Simulation summary

Bi₂Cl₃Cs₃I₆ (space group P-3m1, no. 164) by r²SCAN+rVV10 -> NN Bi–Cl separation 2.89 angstrom, NN Bi–I separation 2.93 angstrom, NN Cs–Cl separation 3.93 angstrom, NN Cs–I separation 4.02 angstrom
GaHf (space group Pbcm, no. 57) by r2SCAN -> Ga–Ga nearest-neighbor distance 2.61 angstrom, NN Hf–Ga separation 2.69 angstrom
Cs3CaF7 (space group Cm) by r2SCAN -> F–F nearest-neighbor distance 1.95 angstrom, NN Ca–F separation 2.20 angstrom, NN Cs–F separation 2.86 angstrom
cubic antiperovskite Ca₃NP by r2SCAN -> NN Ca–N separation 2.35 angstrom, NN Ca–P separation 3.32 angstrom
EuBr₂·H₂O (space group Pnma, no. 62) by r2SCAN -> NN O–H separation 0.97 angstrom, NN Eu–O separation 2.65 angstrom, NN H–Br separation 2.69 angstrom
Br₄CsIn₂ (space group C2, no. 5) by r²SCAN+rVV10 -> NN In–Br separation 2.66 angstrom, NN Cs–Br separation 3.58 angstrom
LiPaSe₄Tl₂ (space group P2/m, no. 10) by r²SCAN+rVV10 -> NN Pa–Se separation 2.68 angstrom, NN Li–Se separation 2.75 angstrom, NN Tl–Se separation 3.24 angstrom
BiCuSF2 (space group Cmcm) by r2SCAN -> NN Cu–S separation 2.12 angstrom, NN Bi–F separation 2.35 angstrom